Computed values

crystal; space group; method; result
HfTaSi2; Pmmm; PBEsol; "unit-cell volume 64.69 Å³; number of formula units Z 1"
Cd2SSe; P3m1; PBEsol; "volume of the unit cell 105.9 Å³; number of atoms in the cell 4; volume per atom 26.48 Å³"
RuSe2O6; Imm2; r2SCAN+rVV10; "cell volume V 232.9 Å³; number of formula units Z 2; volume per atom 12.94 Å³"
Mo3IrN; Pm-3m; r2SCAN; "volume of the unit cell 67.41 Å³; number of formula units Z 1; volume per atom 13.48 Å³"
ZrNbAl6; P4/mmm; r2SCAN; "conventional cell volume 132.7 Å³; number of formula units Z 1"
InAlO3; R3m; MACE-MPA-0 (machine-learned potential); "unit cell volume (hexagonal axes) 168.4 Å³; number of atoms in the cell 15"
CaCu4P2; R-3m; PBEsol; "unit cell volume (hexagonal axes, Z = 3) 302.3 Å³; volume per atom 14.40 Å³"
Mg3S2Se; I-4m2; PBEsol; "unit cell volume 284.2 Å³; number of atoms in the cell 12; volume per atom 23.68 Å³"
NaLiZnSe2; C2/m; r2SCAN; "cell volume (Z = 4) 443.2 Å³; volume per atom 22.16 Å³"
Ba4AsP; P4/mmm; r2SCAN; "unit-cell volume 234.0 Å³; number of formula units Z 1"
Heusler Cu2ZrAl; -; PBE; "volume of the conventional unit cell 244.2 Å³; number of formula units Z 4"
Ti3Co5Al3; Imm2; PBE; "unit cell volume 287.5 Å³; number of formula units Z 2; volume per atom 13.07 Å³"